First-principles data

[vdW-DF-cx] hafnium nickel arsenide HfNi2As2 (P-3m1): conventional cell volume (Z = 1) = 79.79 Å³, volume per atom = 15.96 Å³